Calculated properties

| compound | space group | case | method | remark | result |
|---|---|---|---|---|---|
| TiSn4C5 | P3m1, no. 156 | - | r²SCAN+rVV10 | - | optical absorption threshold at 10 per micron 2.307 eV; spectral reflectance at 589 nm 33.64 %; 589 nm refractive index 3.752; extinction coefficient k at 589 nm 0.187; 193 nm refractive index 2.187; extinction coefficient k at 193 nm 2.134 |
| BaAg5Al2 | Immm, no. 71 | - | r2SCAN meta-GGA | - | worst-axis resistivity scaling figure of merit ρ0 × λ 25.2 ×10⁻¹⁶ Ω m² |
| cubic magnesium stannide (111)/cubic cesium chloride (110) heterostructure | - | - | r²SCAN+rVV10 with HSE06 band edges | - | valence band offset (Mg2Sn relative to CsCl) 5.09 eV; conduction band offset (Mg2Sn relative to CsCl) -1.45 eV |
| Sr5As3H(10-10) surface | P6_3/mcm, no. 193 | As termination above Sr | r²SCAN+rVV10 | - | depth of empty surface states below the conduction band minimum 0.51 eV; average surface stress (fxx + fyy)/2 (positive in tension) 0.0 N/m |
| GaCrMoO6 | P4_2nm, no. 102 | - | r²SCAN+SOC | - | magnetocrystalline anisotropy constant -0.047 MJ/m³; magnetocrystalline energy -0.028 meV per magnetic atom |
| Ra2CdB6O12 | R-3, no. 148 | - | r2SCAN meta-GGA | - | mean atoms-in-molecules (AIM) charge on Ra 1.72 e; mean atoms-in-molecules (AIM) charge on Cd 1.41 e; mean atoms-in-molecules (AIM) charge on B 2.41 e; mean atoms-in-molecules (AIM) charge on O -1.61 e |
| Mg2Ge3O8 | C2/m, no. 12 | Al-for-Mg substitution | r²SCAN with HSE06 band edges | further charges may be stable | number of unpaired electrons (q = +1) 0.00; number of unpaired electrons (q = 0) 1 |
| La4GaTeS2 | P2/m, no. 10 | - | r²SCAN+rVV10 | - | density of electronic states at εF 0.53 per eV per atom |
| CsAgZrF6 | P312 | - | HSE06 hybrid DFT | - | calculated largest Eg near the Fermi energy 5.440 eV; calculated electronic gap between occupied and empty levels 5.440 eV |
| LiFe4CrO8 | C2/m, no. 12 | - | HSE06 hybrid DFT | - | size of the largest magnetic moment inside any iron atomic sphere 4.00 μB; size of the largest magnetic moment inside any chromium atomic sphere 2.40 μB |
| Ni7Pd | P-6m2, no. 187 | - | r2SCAN meta-GGA | - | log-log slope of magnetic moment versus volume 1.16; hydrostatic bulk modulus 200 GPa |
| Zr5Ti | P-62m, no. 189 | - | r2SCAN meta-GGA | - | unscreened free-electron (Drude) plasma energy 2.70 eV; unscreened plasma energy (minimum over polarisation directions) 2.52 eV; ħω of the lowest plasmon 9.42 eV; negative of the ratio of the real to the imaginary part of the permittivity at 633 nm 0.07; solar absorptance of an opaque sample 37 %; daylight transmittance of a 10 nm film 16 % |
| RuGeO4 | Cmmm, no. 65 | - | PBEsol+DMFT | - | largest persistent d-electron local moment in the paramagnet 1.700 μB; maximum equal-time d-shell moment 2.059 μB |
| corundum-type Mg4Nb2O9 | - | Cl-for-O substitution, 12g position, fractional coordinates 0.03, 0.35, 0.92, growth environment where the defect forms most readily | r²SCAN with HSE06 band edges | - | formation energy at the VBM for charge state 0 2.70 eV; formation energy at the VBM for charge state -1 7.25 eV |
| CaLa3Bi2 | P-4m2, no. 115 | - | r²SCAN+rVV10 | - | magnetization M 0.0 μ_B/atom |
| La8Sb3AsTe4 | R-3m, no. 166 | - | r²SCAN+rVV10 | - | reflectance at 450 nm 32 %; reflectance at 550 nm 30 %; reflectance at 633 nm 27 %; reflectance at 650 nm 27 % |
| MnCoF6 | R-3, no. 148 | - | DFT (PBEsol) | - | calculated E_gap 0.3 eV |
| Sc2NbZn | P4/mmm | - | r2SCAN meta-GGA | - | CIELAB lightness 78; CIE 1976 a* coordinate 2; b* coordinate in CIELAB colour space 4; CIELAB chroma 4 |
| CsCeI4 | C2/c, no. 15 | - | r²SCAN+U | - | electric field gradient Vzz at Cs 4.31 ×10²¹ V/m²; (Vxx − Vyy)/Vzz at the Cs site 0.57; unsigned quadrupole coupling constant (QCC) of Cs 0.357 MHz; highest zero-field quadrupole resonance frequency of the Cs nuclei 0.074 MHz |
| CoGaAl | Pnma, no. 62 | - | r2SCAN meta-GGA | - | bulk modulus 115 GPa |
| Sc2Te3 | P2_1/m, no. 11 | - | r²SCAN+SOC | - | valence-band split-off energy 0.88 eV; valence-band spin-splitting energy 0.00 meV; α (VB spin splitting) 0.00 eV Å; spin-orbit-induced spin splitting in the conduction band 0.00 meV; SOC-induced spin-splitting parameter α (conduction band) 0.00 eV Å |
| Cs23Ba3GdNi4F48 | P1, no. 1 | - | r²SCAN+U | the magnetic order is undecided | maximum local magnetic moment 6.83 μB; magnetization 0.05 T; energy gain of the FM state over the most stable alternative spin configuration 0.0 meV per magnetic atom |
| CuMo2O7 | P2/c, no. 13 | - | r2SCAN meta-GGA | - | cell volume per atom 15 Å3/atom |
| C2O2N2Br2 | P2_12_12_1, no. 19 | - | r²SCAN+rVV10 | - | enthalpy of formation 0.2 eV per atom |
| La2RuGa2 | C2/m | - | r2SCAN meta-GGA | - | cell volume per atom 23 Å3/atom |
| Sr3CoScO6 | R-3c | at 300 K | r²SCAN+U | - | median group velocity of heat-carrying phonons along the direction of highest thermal conductivity 3.0 km/s; median lifetime of the phonons responsible for heat conduction along the easiest heat-flow direction 4.5 ps |
| As2S2.833O0.167 | P2_1/c, no. 14 | randomly substituted solid solution | HSE06 hybrid DFT | - | calculated band gap with SOC 2.80 eV; calculated minimum direct band gap 3.06 eV |
| Y2O2(CN2) | P6_3/mmc, no. 194 | - | r2SCAN meta-GGA | - | modulus of rigidity (G) 27.9 GPa; modulus of elasticity 78.1 GPa; Poisson's ratio 0.40; ρ 4.26 g/cm³; hydrostatic bulk modulus 129 GPa; universal anisotropy 5.7 |
| KNbMoO6 | P3, no. 143 | - | r2SCAN meta-GGA | - | mh (∥ ab) 7.6 m0; c-axis hole mass mh,c 21 m0 |
| MnP-type WP | - | biaxially strained by +1% in the (010) plane | r2SCAN meta-GGA | - | lowest zone-center optical phonon frequency (negative if imaginary) 118.6 cm^-1 |
| Ge5SSe2Te2 | R3m, no. 160 | - | DFT (PBEsol) | - | enthalpy of formation -0.2 eV per atom |
| LiP7 | I4_1/acd, no. 142 | - | r2SCAN meta-GGA | - | cell volume per atom 21 Å3/atom |